With DFT-r2SCAN, we obtain for Y₆Au₅Sn [No. 65] a N(EF) including spin-orbit coupling of 0.55 per eV per atom.
With DFT-r2SCAN, we obtain for CaMgPt₂Al₂ [No. 164] a N(EF) including spin-orbit coupling of 0.40 per eV per atom and a cohesive energy per atom with spin-orbit coupling (SOC) of 4.47 eV per atom.
Calculations on Sr2NiPd3Sb4 [P-4m2] with DFT-r2SCAN yield a N(EF) including spin-orbit coupling of 0.46 per eV per atom.
Calculations on AuCl₆F₂ [No. 2] with r2SCAN+rVV10 yield a N(EF) including spin-orbit coupling of 0.50 per eV per atom.
With DFT-r2SCAN, we obtain for ordered Hf₀.₅Ti₀.₅Si [No. 26] a N(EF) including spin-orbit coupling of 0.22 per eV per atom and a cohesive energy per atom with spin-orbit coupling (SOC) of 5.79 eV per atom.
Calculations on Sc₄CoRu₂Sn [No. 166] with DFT-r2SCAN yield a N(EF) including spin-orbit coupling of 0.30 per eV per atom.
With DFT-r2SCAN, we obtain for YPt₂Ge₂ [No. 12] a N(EF) including spin-orbit coupling of 0.35 per eV per atom.
With DFT-r2SCAN, we obtain for Ti₄Pt₃Cu₄ [No. 71] a N(EF) including spin-orbit coupling of 0.56 per eV per atom and a cohesive energy per atom with spin-orbit coupling (SOC) of 5.07 eV per atom.
Calculations on YNbPt6 [P4/mmm] with DFT-r2SCAN yield a N(EF) including spin-orbit coupling of 0.17 per eV per atom and a cohesive energy per atom with spin-orbit coupling (SOC) of 6.02 eV per atom.
With DFT-r2SCAN, we obtain for ZrNbAu [No. 129] a N(EF) including spin-orbit coupling of 0.80 per eV per atom.
Calculations on BaAcMnS₄ [No. 63] with DFT-r2SCAN yield a N(EF) including spin-orbit coupling of 0.13 per eV per atom.
Calculations on Sc₂Pt₃Cu₂ [No. 12] with DFT-r2SCAN yield a N(EF) including spin-orbit coupling of 0.45 per eV per atom and a cohesive energy per atom with spin-orbit coupling (SOC) of 5.25 eV per atom.
Calculations on Y₆Zn₂Sn [No. 71] with DFT-r2SCAN yield a N(EF) including spin-orbit coupling of 0.65 per eV per atom.
With DFT-r2SCAN, we obtain for CaIr₂SiAs [No. 129] a N(EF) including spin-orbit coupling of 0.45 per eV per atom.
With DFT-r2SCAN, we obtain for Pd₈Al₂Sb [No. 12] a N(EF) including spin-orbit coupling of 0.38 per eV per atom.
With DFT-r2SCAN, we obtain for Ba₂RhSn₂ [No. 12] a N(EF) including spin-orbit coupling of 0.50 per eV per atom.
Calculations on Mg₄RhAgAu₂ [No. 166] with DFT-r2SCAN yield a N(EF) including spin-orbit coupling of 0.34 per eV per atom.
Calculations on NiMn₂Te₃ [No. 11] with r2SCAN+rVV10 yield a N(EF) including spin-orbit coupling of 0.38 per eV per atom.
Calculations on LaIr₄In₂Ge₄ [No. 121] with DFT-r2SCAN yield a N(EF) including spin-orbit coupling of 0.27 per eV per atom.
With DFT-r2SCAN, we obtain for La₅Sn₃C [No. 193] a N(EF) including spin-orbit coupling of 0.79 per eV per atom.
With DFT-r2SCAN, we obtain for Sc₆Rh₅Ir [No. 65] a N(EF) including spin-orbit coupling of 0.26 per eV per atom and a cohesive energy per atom with spin-orbit coupling (SOC) of 5.81 eV per atom.
Calculations on Ca₈Rh₂Pt [No. 8] with DFT-r2SCAN yield a N(EF) including spin-orbit coupling of 0.63 per eV per atom and a cohesive energy per atom with spin-orbit coupling (SOC) of 3.30 eV per atom.
With DFT-r2SCAN, we obtain for Sc₃TaFe₈ [No. 156] a N(EF) including spin-orbit coupling of 0.33 per eV per atom and a cohesive energy per atom with spin-orbit coupling (SOC) of 4.84 eV per atom.
Calculations on Ba₂In₂Bi₂As [No. 12] with r2SCAN+rVV10 yield a N(EF) including spin-orbit coupling of 0.27 per eV per atom.